Simulation summary

## Ag2SiS3 (space group Cmc21)
r²SCAN results
calculated hydrostatic deformation potential of the lowest direct gap (dE/d ln V): -2.09 eV
K: 54.3 GPa

## TlZrF5 (space group P21/c)
r²SCAN results
calculated hydrostatic deformation potential of the lowest direct gap (dE/d ln V): 0.73 eV
K: 46.1 GPa

## TlInP2Se6 (space group P-1)
r²SCAN+rVV10 results
calculated hydrostatic deformation potential of the lowest direct gap (dE/d ln V): 0.86 eV
K: 20.4 GPa

## Ce3ZnAlS7 (space group P63)
r²SCAN results
calculated hydrostatic deformation potential of the lowest direct gap (dE/d ln V): 1.88 eV
log-log slope of magnetic moment versus volume: 0.12
K: 54.1 GPa